We ran r2SCAN meta-GGA on O6RuSr2Ta [Fm-3m, No. 225] and found that its colour parameter L* is 50, its a* value is 0.00, its CIE 1976 b* coordinate is -14 and its metric chroma C*ab is 14.
When Al2Ga4Sn [P-1, No. 2] is calculated with r2SCAN meta-GGA, the colour parameter L* is 95, the a* value is 0.00, the CIE 1976 b* coordinate is 0.00 and the metric chroma C*ab is 0.00.
We ran r2SCAN meta-GGA on CuAuIn2 [Amm2] and found that its colour parameter L* is 90, its a* value is -1, its CIE 1976 b* coordinate is 0.00 and its metric chroma C*ab is 1.
When Ir3PdY4 [P4/mmm, No. 123] is calculated with r2SCAN meta-GGA, the colour parameter L* is 75, the a* value is 5, the CIE 1976 b* coordinate is 16 and the metric chroma C*ab is 16.
When Ag3CaLa2 [P4/mmm, No. 123] is calculated with r2SCAN meta-GGA, the colour parameter L* is 77, the a* value is -1, the CIE 1976 b* coordinate is 9 and the metric chroma C*ab is 9.
We ran r2SCAN meta-GGA on Cu3Al [P4/mmm] and found that its colour parameter L* is 74, its a* value is 31, its CIE 1976 b* coordinate is -3 and its metric chroma C*ab is 31.
When La4PPtSe2 [P2/m, No. 10] is calculated with r²SCAN+rVV10, the colour parameter L* is 55, the a* value is -6, the CIE 1976 b* coordinate is -7 and the metric chroma C*ab is 9.
When Mg2HfZr [P21/m] is calculated with r2SCAN meta-GGA, the colour parameter L* is 84, the a* value is -3, the CIE 1976 b* coordinate is 2 and the metric chroma C*ab is 4.